Calculated properties

formula, space group, method, result
Bi2CuPdO6, P21/c, r2SCAN, "sizes of spin moments (with spin-orbit coupling, Cu) 0.54 μB"
tetragonal CoTaNbO6, "P42nm, no. 102", r2SCAN+U, "sizes of spin moments (with spin-orbit coupling, Co) 2.62 μB"
tetragonal UNiPN, "P4/nmm, no. 129", r2SCAN, "sizes of spin moments (with spin-orbit coupling, U) 0.97 μB"
Y3RhIr2, P4/mmm, r2SCAN, "sizes of spin moments (with spin-orbit coupling, Ir) 0.27 μB; net spin moment (with spin-orbit coupling) 0.35 μB per formula unit"
monoclinic K2TlSnBr6, "P21/c, no. 14", r2SCAN+rVV10, "sizes of spin moments (with spin-orbit coupling, Sn) 0.16 μB"
Tl3GaCr2Te6, C2/m, r2SCAN+rVV10, "sizes of spin moments (with spin-orbit coupling, Cr) 3.22 μB; net spin moment (with spin-orbit coupling) 6.01 μB per formula unit"
tetragonal Co8Ir, "I4/mmm, no. 139", r2SCAN, "sizes of spin moments (with spin-orbit coupling, Co) 1.99 μB; sizes of spin moments (with spin-orbit coupling, Ir) 0.81 μB; net spin moment (with spin-orbit coupling) 15.86 μB per formula unit"
orthorhombic NiPdPtGa, "Pmmm, no. 47", r2SCAN, "sizes of spin moments (with spin-orbit coupling, Ni) 0.68 μB; net spin moment (with spin-orbit coupling) 0.85 μB per formula unit"
cubic TiCoRuSn, "F-43m, no. 216", r2SCAN, "sizes of spin moments (with spin-orbit coupling, Co) 1.44 μB; sizes of spin moments (with spin-orbit coupling, Ru) 0.17 μB"
Ta3MnRu2, Cmmm, r2SCAN, "sizes of spin moments (with spin-orbit coupling, Mn) 1.34 μB; net spin moment (with spin-orbit coupling) 0.85 μB per formula unit"
rhombohedral K4LaNp3Te8, "R-3m, no. 166", r2SCAN+rVV10, "sizes of spin moments (with spin-orbit coupling, Np) 3.73 μB; net spin moment (with spin-orbit coupling) 11.65 μB per formula unit"
tetragonal Cu2MnAlTe4, "I-42m, no. 121", r2SCAN+rVV10, "sizes of spin moments (with spin-orbit coupling, Mn) 4.21 μB; net spin moment (with spin-orbit coupling) 4.07 μB per formula unit"
monoclinic AgHg4F10, "C2/m, no. 12", r2SCAN, "sizes of spin moments (with spin-orbit coupling, Ag) 0.54 μB"
cubic RbNpO3, "Pm-3m, no. 221", r2SCAN, "sizes of spin moments (with spin-orbit coupling, Np) 1.70 μB; net spin moment (with spin-orbit coupling) 1.87 μB per formula unit"
tetragonal CrCoPt2, "I4/mmm, no. 139", r2SCAN, "sizes of spin moments (with spin-orbit coupling, Cr) 2.95 μB; sizes of spin moments (with spin-orbit coupling, Co) 2.06 μB"
tetragonal CePtAl5, "P4/mmm, no. 123", r2SCAN, "sizes of spin moments (with spin-orbit coupling, Ce) 0.61 μB"
HfZrCo2, Cmcm, r2SCAN, "sizes of spin moments (with spin-orbit coupling, Hf) 0.20 μB; sizes of spin moments (with spin-orbit coupling, Zr) 0.21 μB; sizes of spin moments (with spin-orbit coupling, Co) 1.47 μB; net spin moment (with spin-orbit coupling) 1.92 μB per formula unit"
monoclinic Cr3Am(BO3)4, "C2, no. 5", r2SCAN+U, "sizes of spin moments (with spin-orbit coupling, Cr) 2.43 μB; sizes of spin moments (with spin-orbit coupling, Am) 5.32 μB; net spin moment (with spin-orbit coupling) 14.84 μB per formula unit"
ZrFeSb, P63mc, r2SCAN, "sizes of spin moments (with spin-orbit coupling, Fe) 2.19 μB"
K6ReP4, P63mc, r2SCAN+rVV10, "sizes of spin moments (with spin-orbit coupling, Re) 0.18 μB; net spin moment (with spin-orbit coupling) 0.69 μB per formula unit"
PuRhBi, Pnma, r2SCAN, "sizes of spin moments (with spin-orbit coupling, Pu) 4.62 μB; sizes of spin moments (with spin-orbit coupling, Rh) 0.21 μB"
Li4PaHf3S8, R-3m, r2SCAN, "sizes of spin moments (with spin-orbit coupling, Pa) 0.64 μB"
HfTi4Rh, C2/m, r2SCAN, "sizes of spin moments (with spin-orbit coupling, Ti) 0.28 μB"
hexagonal Sc2Zr3Sb3, "P63/mcm, no. 193", r2SCAN, "sizes of spin moments (with spin-orbit coupling, Sc) 0.34 μB"
monoclinic PdIrO4, "P2/m, no. 10", r2SCAN, "sizes of spin moments (with spin-orbit coupling, Ir) 0.37 μB"
KPtF6, R-3m, r2SCAN, "sizes of spin moments (with spin-orbit coupling, Pt) 0.27 μB; net spin moment (with spin-orbit coupling) 0.69 μB per formula unit"
tetragonal NiPt9Al2, "P4/mmm, no. 123", r2SCAN, "sizes of spin moments (with spin-orbit coupling, Ni) 1.06 μB; net spin moment (with spin-orbit coupling) 1.85 μB per formula unit"
trigonal HfZr2Mn8Al, "P3m1, no. 156", r2SCAN, "sizes of spin moments (with spin-orbit coupling, Hf) 0.22 μB; sizes of spin moments (with spin-orbit coupling, Zr) 0.25 μB"
rhombohedral NpSe2I12, "R-3m, no. 166", r2SCAN+rVV10, "sizes of spin moments (with spin-orbit coupling, Np) 3.02 μB; net spin moment (with spin-orbit coupling) 2.91 μB per formula unit"
trigonal Nb3ICl7, "P3m1, no. 156", r2SCAN+rVV10, "sizes of spin moments (with spin-orbit coupling, Nb) 0.17 μB"
monoclinic Cs2U2NpSe6, "C2/m, no. 12", r2SCAN+rVV10, "sizes of spin moments (with spin-orbit coupling, U) 2.25 μB; sizes of spin moments (with spin-orbit coupling, Np) 3.53 μB; net spin moment (with spin-orbit coupling) 8.64 μB per formula unit"
triclinic Ca3Co2Te2O12, "P1, no. 1", r2SCAN+U, "sizes of spin moments (with spin-orbit coupling, Co) 2.95 μB"